Computed values

barium terbium magnesium oxide (BaTb2MgO5) in Immm; a learned potential, quasi-harmonic to first order, at constant pressure, on a structure that the potential relaxed and DFT didn't; molar heat capacity Cp at room temperature using a machine-learning force field: 190.8 J/(mol K)
zirconium titanium oxide (Zr5TiO2) in P222_1; PBEsol, harmonic, at constant volume; constant-volume heat capacity at 298 K (PBEsol, harmonic approximation): 175.2 J/(mol K)
Hf-Al compound Hf6Al7 in R-3m; PBEsol, quasi-harmonic to first order, at constant pressure, with the electrons' part, if any; heat capacity at constant pressure at 300 K by PBEsol: 303 J/(mol K)
lithium copper tantalum selenide (LiCu2TaSe4) in I-42m, element: Li; PET-MAD, harmonic (on a structure that the potential relaxed and DFT didn't); upper edge divided by lower edge of the lowest-frequency gap in the phonon spectrum computed with a machine-learning force field (1 without a gap): 1.43; vibrational zero-point energy calculated with a machine learning force field: 30.9 meV atom⁻¹; vibrational contribution to the entropy at T = 298 K (ML potential): 291.2 J/(mol K); harmonic heat capacity at 298 K by a learned potential: 186.4 J/(mol K); Li phonon band center (MLIP): 323 cm⁻¹; MLIP-predicted per-axis RMS thermal displacement of Li atoms at 298 K: 0.192 Å